First-principles data

DFT (PBE) run on Pt₇Au₂Cd₃ (P2/m, #10) finished: unit cell volume (Z = 1) = 202.3 Å³, volume per atom = 16.86 Å³
r2SCAN meta-GGA run on CaGa₂Ge₂O₈ (P2₁/c, #14) finished: unit cell volume = 725.4 Å³, number of atoms in the cell = 52
DFT (PBE) run on W₃Ru₃Al₂Si (P6̄, #174) finished: unit cell volume (9 atoms) = 133.7 Å³
DFT (PBEsol) run on ScB₃N₄ (P3m1, #156) finished: unit cell volume = 60.53 Å³, number of formula units Z = 1
r2SCAN meta-GGA run on La2Pt2Ag3 (C2/m) finished: unit cell volume (Z = 2) = 310.5 Å³
DFT-LDA run on Sb₂TeSe (P3m1, #156) finished: unit cell volume (12 atoms) = 343.0 Å³, volume per atom = 28.59 Å³
optB88-vdW run on zinc-blende InSb (F-43m) finished: unit cell volume (Z = 4) = 294.7 Å³
r2SCAN meta-GGA run on Li₂Si₃B₂O₁₀ (I4̄2d, #122) finished: unit cell volume = 679.3 Å³, number of formula units Z = 4
r2SCAN+rVV10 run on Ce₄N₂Te₃ (Pnma, #62) finished: unit cell volume = 982.4 Å³, number of atoms in the cell = 36, volume per atom = 27.29 Å³
SevenNet-l3i5 (machine-learned potential) run on PdNiSi (F4̄3m, #216) finished: unit cell volume (Z = 4) = 172.1 Å³
r2SCAN meta-GGA run on Ti₆C₃N₂ (C2/m, #12) finished: unit cell volume (Z = 2) = 237.2 Å³
BEEF-vdW run on Y₂IrIn (P4/mmm, #123) finished: unit cell volume = 95.47 Å³, number of atoms in the cell = 4, volume per atom = 23.87 Å³
MACE-MPA-0 (machine-learned potential) run on Pd2GeSi (P21/m) finished: unit cell volume (8 atoms) = 124.3 Å³, volume per atom = 15.54 Å³
r2SCAN+rVV10 run on La5Ni2Ir3 (Immm) finished: unit cell volume = 480.0 Å³, number of atoms in the cell = 20
HSE06 hybrid DFT run on Ba₂MgO₃ (C2/c, #15) finished: unit cell volume (48 atoms) = 846.8 Å³, volume per atom = 17.64 Å³
HSE06+D3 run on InGeTe₃ (P3̄1m, #162) finished: unit cell volume (10 atoms) = 297.0 Å³
r2SCAN meta-GGA run on Ba₅Sr₆ (Immm, #71) finished: unit cell volume (Z = 2) = 1387 Å³
r2SCAN meta-GGA run on Ag₂MnCO₂F₆ (P1̄, #2) finished: unit cell volume (12 atoms) = 184.7 Å³, volume per atom = 15.39 Å³
OFR2 run on Ti2CO (R3m) finished: unit cell volume (hexagonal axes, Z = 3) = 119.7 Å³
PET-OMat-S (machine-learned potential) run on YInSc2O6 (R32) finished: unit cell volume (hexagonal axes) = 382.7 Å³, number of atoms in the cell = 30
r2SCAN meta-GGA run on Ag7InF12 (R-3) finished: unit cell volume (hexagonal axes) = 906.0 Å³, number of atoms in the cell = 60, volume per atom = 15.10 Å³
DFT (PBEsol) run on Ge₅C₇ (Cm, #8) finished: unit cell volume = 293.7 Å³, number of formula units Z = 2, volume per atom = 12.24 Å³
DFT (PBEsol) run on Ba10Sr6La4Cu5O10N10 (Immm) finished: unit cell volume (90 atoms) = 1710 Å³
RPBE run on InAlN₂ (R3m, #160) finished: unit cell volume (hexagonal axes) = 163.7 Å³, number of atoms in the cell = 12